HSE06+SOC predicts that free holes in ScAs$_{3}$S$_{6}$ (P2$_{1}$/m) has a Seebeck coefficient at 600 K (doping 1e+18 per cm³) of 627 μV/K, a Seebeck coefficient at 600 K (doping 1e+19 per cm³) of 429 μV/K, a Seebeck coefficient at 600 K (doping 1e+20 per cm³) of 230 μV/K and a Seebeck coefficient at 600 K (doping 1e+21 per cm³) of 34 μV/K.
r2SCAN+SOC predicts that electron carriers in β-yttrium(III) fluoride has a Seebeck coefficient at 600 K (doping 1e+18 per cm³) of -792 μV/K, a Seebeck coefficient at 600 K (doping 1e+19 per cm³) of -594 μV/K, a Seebeck coefficient at 600 K (doping 1e+20 per cm³) of -396 μV/K and a Seebeck coefficient at 600 K (doping 1e+21 per cm³) of -200 μV/K.
HSE06+SOC gives free holes in tetragonal lithium metaborate a Seebeck coefficient at 600 K (doping 1e+18 per cm³) of 803 μV/K, a Seebeck coefficient at 600 K (doping 1e+19 per cm³) of 604 μV/K, a Seebeck coefficient at 600 K (doping 1e+20 per cm³) of 408 μV/K and a Seebeck coefficient at 600 K (doping 1e+21 per cm³) of 223 μV/K.
HSE06+SOC predicts that electron carriers in galena (lead monosulfide) has a Seebeck coefficient at 600 K (doping 1e+18 per cm³) of -217 μV/K, a Seebeck coefficient at 600 K (doping 1e+19 per cm³) of -233 μV/K and a Seebeck coefficient at 600 K (doping 1e+20 per cm³) of -102 μV/K.
HSE06+SOC gives holes in K(HF)(H2PO4) (P21/c) (remark: The holes are so heavy that they may hop rather than move in bands, which the calculation assumes) a Seebeck coefficient at 600 K (doping 1e+18 per cm³) of 782 μV/K, a Seebeck coefficient at 600 K (doping 1e+19 per cm³) of 583 μV/K, a Seebeck coefficient at 600 K (doping 1e+20 per cm³) of 385 μV/K and a Seebeck coefficient at 600 K (doping 1e+21 per cm³) of 185 μV/K.
r2SCAN+SOC gives electron carriers in SbO$_{2}$ (antimony dioxide) (Pnna) a Seebeck coefficient at 600 K (doping 1e+18 per cm³) of -609 μV/K, a Seebeck coefficient at 600 K (doping 1e+19 per cm³) of -411 μV/K, a Seebeck coefficient at 600 K (doping 1e+20 per cm³) of -218 μV/K and a Seebeck coefficient at 600 K (doping 1e+21 per cm³) of -65 μV/K.
r2SCAN+SOC gives free holes in Pt$_{2}$S$_{3}$ (platinum sesquisulfide) (R$\bar{3}$m) (remark: The undoped crystal's own electrons and holes change the coefficient by 10 μV/K or more up to 10²¹ per cm³ at 300 K, up to 10²¹ at 600 K and up to 10²¹ at 900 K, and the second set's often at heavier doping and lower temperature too. Those values hang on the overlap, and on giving electrons and holes the same relaxation time. r2SCAN can close a real gap. HSE06 gives these bands no gap) a Seebeck coefficient at 600 K (doping 1e+18 per cm³) of 18 μV/K, a Seebeck coefficient at 600 K (doping 1e+19 per cm³) of 18 μV/K, a Seebeck coefficient at 600 K (doping 1e+20 per cm³) of 18 μV/K and a Seebeck coefficient at 600 K (doping 1e+21 per cm³) of 16 μV/K.
r2SCAN+SOC gives electron carriers in SrCaYBiO$_{6}$ (P$\bar{1}$) a Seebeck coefficient at 600 K (doping 1e+18 per cm³) of -607 μV/K, a Seebeck coefficient at 600 K (doping 1e+19 per cm³) of -411 μV/K, a Seebeck coefficient at 600 K (doping 1e+20 per cm³) of -231 μV/K and a Seebeck coefficient at 600 K (doping 1e+21 per cm³) of -100 μV/K.
HSE06+SOC gives electron carriers in hexagonal lanthanum tribromide a Seebeck coefficient at 600 K (doping 1e+18 per cm³) of -613 μV/K, a Seebeck coefficient at 600 K (doping 1e+19 per cm³) of -416 μV/K and a Seebeck coefficient at 600 K (doping 1e+20 per cm³) of -228 μV/K.
HSE06+SOC gives free holes in HfO$_{2}$ (hafnium(IV) oxide) (Pbca) a Seebeck coefficient at 600 K (doping 1e+18 per cm³) of 750 μV/K, a Seebeck coefficient at 600 K (doping 1e+19 per cm³) of 552 μV/K, a Seebeck coefficient at 600 K (doping 1e+20 per cm³) of 353 μV/K and a Seebeck coefficient at 600 K (doping 1e+21 per cm³) of 152 μV/K.
HSE06+SOC predicts that electrons in SrZrWO6 (P-31c) (remark: The electrons are so heavy that they may hop rather than move in bands, which the calculation assumes) has a Seebeck coefficient at 600 K (doping 1e+18 per cm³) of -790 μV/K, a Seebeck coefficient at 600 K (doping 1e+19 per cm³) of -592 μV/K, a Seebeck coefficient at 600 K (doping 1e+20 per cm³) of -394 μV/K and a Seebeck coefficient at 600 K (doping 1e+21 per cm³) of -201 μV/K.
HSE06+SOC gives free holes in SrAu$_{2}$F$_{8}$ (I422) (remark: The holes are so heavy that they may hop rather than move in bands, which the calculation assumes) a Seebeck coefficient at 600 K (doping 1e+18 per cm³) of 855 μV/K, a Seebeck coefficient at 600 K (doping 1e+19 per cm³) of 656 μV/K, a Seebeck coefficient at 600 K (doping 1e+20 per cm³) of 458 μV/K and a Seebeck coefficient at 600 K (doping 1e+21 per cm³) of 260 μV/K.
HSE06+SOC gives holes in Mg6Se5S (C2/m) a Seebeck coefficient at 600 K (doping 1e+18 per cm³) of 668 μV/K, a Seebeck coefficient at 600 K (doping 1e+19 per cm³) of 470 μV/K, a Seebeck coefficient at 600 K (doping 1e+20 per cm³) of 279 μV/K and a Seebeck coefficient at 600 K (doping 1e+21 per cm³) of 118 μV/K.
r2SCAN+SOC predicts that holes in Rb2PtCl6 (Fm-3m) has a Seebeck coefficient at 600 K (doping 1e+18 per cm³) of 774 μV/K, a Seebeck coefficient at 600 K (doping 1e+19 per cm³) of 576 μV/K, a Seebeck coefficient at 600 K (doping 1e+20 per cm³) of 377 μV/K and a Seebeck coefficient at 600 K (doping 1e+21 per cm³) of 174 μV/K.
HSE06+SOC predicts that electron carriers in CsYbBr$_{3}$ (Pm$\bar{3}$m) has a Seebeck coefficient at 600 K (doping 1e+18 per cm³) of -437 μV/K, a Seebeck coefficient at 600 K (doping 1e+19 per cm³) of -243 μV/K and a Seebeck coefficient at 600 K (doping 1e+20 per cm³) of -89 μV/K.
r2SCAN+SOC gives holes in Ag2Se (Pnma) (remark: The undoped crystal's own electrons and holes change the coefficient by 10 μV/K or more up to 10¹⁹ per cm³ at 300 K, up to 10²⁰ at 600 K and up to 10²⁰ at 900 K, and the second set's often at heavier doping and lower temperature too. Those values hang on the gap, and on giving electrons and holes the same relaxation time. r2SCAN usually makes a gap too narrow. HSE06 gives these bands a gap of 0.28 eV) a Seebeck coefficient at 600 K (doping 1e+18 per cm³) of 23 μV/K, a Seebeck coefficient at 600 K (doping 1e+19 per cm³) of 47 μV/K, a Seebeck coefficient at 600 K (doping 1e+20 per cm³) of 189 μV/K and a Seebeck coefficient at 600 K (doping 1e+21 per cm³) of 116 μV/K.
r2SCAN+SOC predicts that electron carriers in BiSe$_{2}$ (bismuth diselenide) (C2/m) (remark: The undoped crystal's own electrons and holes change the coefficient by 10 μV/K or more up to 10¹⁹ per cm³ at 900 K, and the second set's often at heavier doping and lower temperature too. Those values hang on the gap, and on giving electrons and holes the same relaxation time. r2SCAN usually makes a gap too narrow. HSE06 gives these bands a gap of 0.99 eV) has a Seebeck coefficient at 600 K (doping 1e+18 per cm³) of -511 μV/K, a Seebeck coefficient at 600 K (doping 1e+19 per cm³) of -326 μV/K, a Seebeck coefficient at 600 K (doping 1e+20 per cm³) of -179 μV/K and a Seebeck coefficient at 600 K (doping 1e+21 per cm³) of -62 μV/K.
HSE06+SOC gives free holes in Ga$_{2}$Se$_{5}$ (C2/m) a Seebeck coefficient at 600 K (doping 1e+18 per cm³) of 641 μV/K, a Seebeck coefficient at 600 K (doping 1e+19 per cm³) of 444 μV/K, a Seebeck coefficient at 600 K (doping 1e+20 per cm³) of 253 μV/K and a Seebeck coefficient at 600 K (doping 1e+21 per cm³) of 95 μV/K.
r2SCAN+SOC predicts that electron carriers in SmPdAs (P6$_{3}$mc) (remark: The undoped crystal's own electrons and holes change the coefficient by 10 μV/K or more up to 10²¹ per cm³ at 300 K, up to 10²¹ at 600 K and up to 10²¹ at 900 K, and the second set's often at heavier doping and lower temperature too. Those values hang on the overlap, and on giving electrons and holes the same relaxation time. r2SCAN can close a real gap. In the DFT code and without spin-orbit coupling, HSE06 gives these bands no gap) has a Seebeck coefficient at 600 K (doping 1e+18 per cm³) of -12 μV/K, a Seebeck coefficient at 600 K (doping 1e+19 per cm³) of -13 μV/K, a Seebeck coefficient at 600 K (doping 1e+20 per cm³) of -18 μV/K and a Seebeck coefficient at 600 K (doping 1e+21 per cm³) of -54 μV/K.
HSE06+SOC predicts that free holes in ZnSc$_{2}$Se$_{4}$ spinel has a Seebeck coefficient at 600 K (doping 1e+18 per cm³) of 563 μV/K, a Seebeck coefficient at 600 K (doping 1e+19 per cm³) of 366 μV/K, a Seebeck coefficient at 600 K (doping 1e+20 per cm³) of 181 μV/K and a Seebeck coefficient at 600 K (doping 1e+21 per cm³) of 61 μV/K.
HSE06+SOC gives electron carriers in AuGaO$_{2}$ (R$\bar{3}$m) a Seebeck coefficient at 600 K (doping 1e+18 per cm³) of -479 μV/K, a Seebeck coefficient at 600 K (doping 1e+19 per cm³) of -284 μV/K and a Seebeck coefficient at 600 K (doping 1e+20 per cm³) of -115 μV/K.
r2SCAN+SOC predicts that electrons in ZrRu3C (Pm-3m) (remark: The undoped crystal's own electrons and holes change the coefficient by 10 μV/K or more up to 10²¹ per cm³ at 300 K, up to 10²¹ at 600 K and up to 10²¹ at 900 K, and the second set's often at heavier doping and lower temperature too. Those values, of which some even have their sign reversed, hang on the overlap, and on giving electrons and holes the same relaxation time. r2SCAN can close a real gap. HSE06 gives these bands no gap) has a Seebeck coefficient at 600 K (doping 1e+18 per cm³) of 1 μV/K, a Seebeck coefficient at 600 K (doping 1e+19 per cm³) of 1 μV/K, a Seebeck coefficient at 600 K (doping 1e+20 per cm³) of 1 μV/K and a Seebeck coefficient at 600 K (doping 1e+21 per cm³) of 1 μV/K.
r2SCAN+SOC gives electron carriers in lapieite (CuNiSbS$_{3}$) (remark: The undoped crystal's own electrons and holes change the coefficient by 10 μV/K or more up to 10¹⁹ per cm³ at 600 K and up to 10²⁰ at 900 K, and the second set's often at heavier doping and lower temperature too. Those values, of which some even have their sign reversed, hang on the gap, and on giving electrons and holes the same relaxation time. r2SCAN usually makes a gap too narrow) a Seebeck coefficient at 600 K (doping 1e+18 per cm³) of -99 μV/K, a Seebeck coefficient at 600 K (doping 1e+19 per cm³) of -432 μV/K, a Seebeck coefficient at 600 K (doping 1e+20 per cm³) of -309 μV/K and a Seebeck coefficient at 600 K (doping 1e+21 per cm³) of -138 μV/K.
r2SCAN+SOC predicts that electron carriers in Pb$_{2}$Sb$_{2}$O$_{7}$ (lead pyroantimonate) (Ima2) has a Seebeck coefficient at 600 K (doping 1e+18 per cm³) of -612 μV/K, a Seebeck coefficient at 600 K (doping 1e+19 per cm³) of -414 μV/K, a Seebeck coefficient at 600 K (doping 1e+20 per cm³) of -225 μV/K and a Seebeck coefficient at 600 K (doping 1e+21 per cm³) of -74 μV/K.
r2SCAN+SOC gives electron carriers in ScCuSi (P$\bar{6}$2m) (remark: The undoped crystal's own electrons and holes change the coefficient by 10 μV/K or more up to 10²¹ per cm³ at 300 K, up to 10²¹ at 600 K and up to 10²¹ at 900 K, and the second set's often at heavier doping and lower temperature too. Those values hang on the overlap, and on giving electrons and holes the same relaxation time. r2SCAN can close a real gap. HSE06 gives these bands no gap) a Seebeck coefficient at 600 K (doping 1e+18 per cm³) of -10 μV/K, a Seebeck coefficient at 600 K (doping 1e+19 per cm³) of -10 μV/K, a Seebeck coefficient at 600 K (doping 1e+20 per cm³) of -10 μV/K and a Seebeck coefficient at 600 K (doping 1e+21 per cm³) of -8 μV/K.
HSE gives holes in SrSm2Al2O7 (I4/mmm) a Seebeck coefficient at 600 K (doping 1e+18 per cm³) of 727 μV/K, a Seebeck coefficient at 600 K (doping 1e+19 per cm³) of 529 μV/K, a Seebeck coefficient at 600 K (doping 1e+20 per cm³) of 334 μV/K and a Seebeck coefficient at 600 K (doping 1e+21 per cm³) of 164 μV/K.
r2SCAN+SOC predicts that electrons in FeSbS (P21/c) (remark: The undoped crystal's own electrons and holes change the coefficient by 10 μV/K or more up to 10¹⁸ per cm³ at 600 K and up to 10²⁰ at 900 K, and the second set's often at heavier doping and lower temperature too. Those values hang on the gap, and on giving electrons and holes the same relaxation time. r2SCAN usually makes a gap too narrow) has a Seebeck coefficient at 600 K (doping 1e+18 per cm³) of -622 μV/K, a Seebeck coefficient at 600 K (doping 1e+19 per cm³) of -636 μV/K, a Seebeck coefficient at 600 K (doping 1e+20 per cm³) of -441 μV/K and a Seebeck coefficient at 600 K (doping 1e+21 per cm³) of -245 μV/K.
HSE06+SOC predicts that electrons in YBO2Se (Cmc21) has a Seebeck coefficient at 600 K (doping 1e+18 per cm³) of -680 μV/K, a Seebeck coefficient at 600 K (doping 1e+19 per cm³) of -482 μV/K, a Seebeck coefficient at 600 K (doping 1e+20 per cm³) of -286 μV/K and a Seebeck coefficient at 600 K (doping 1e+21 per cm³) of -114 μV/K.
HSE06+SOC gives free holes in MgZn$_{2}$O$_{3}$ (Imm2) a Seebeck coefficient at 600 K (doping 1e+18 per cm³) of 752 μV/K, a Seebeck coefficient at 600 K (doping 1e+19 per cm³) of 554 μV/K, a Seebeck coefficient at 600 K (doping 1e+20 per cm³) of 359 μV/K and a Seebeck coefficient at 600 K (doping 1e+21 per cm³) of 186 μV/K.
r2SCAN+SOC gives holes in BaSb2F12 (P-1) (remark: The holes are so heavy that they may hop rather than move in bands, which the calculation assumes) a Seebeck coefficient at 600 K (doping 1e+18 per cm³) of 894 μV/K, a Seebeck coefficient at 600 K (doping 1e+19 per cm³) of 696 μV/K, a Seebeck coefficient at 600 K (doping 1e+20 per cm³) of 498 μV/K and a Seebeck coefficient at 600 K (doping 1e+21 per cm³) of 300 μV/K.
r2SCAN+SOC predicts that free holes in AgC$_{5}$O$_{3}$NH$_{4}$S (C2) (remark: The holes are so heavy that they may hop rather than move in bands, which the calculation assumes) has a Seebeck coefficient at 600 K (doping 1e+18 per cm³) of 769 μV/K, a Seebeck coefficient at 600 K (doping 1e+19 per cm³) of 570 μV/K, a Seebeck coefficient at 600 K (doping 1e+20 per cm³) of 372 μV/K and a Seebeck coefficient at 600 K (doping 1e+21 per cm³) of 172 μV/K.
r2SCAN+SOC gives free holes in zinc-blende magnesium selenide (F$\bar{4}$3m) a Seebeck coefficient at 600 K (doping 1e+18 per cm³) of 716 μV/K, a Seebeck coefficient at 600 K (doping 1e+19 per cm³) of 518 μV/K, a Seebeck coefficient at 600 K (doping 1e+20 per cm³) of 323 μV/K and a Seebeck coefficient at 600 K (doping 1e+21 per cm³) of 154 μV/K.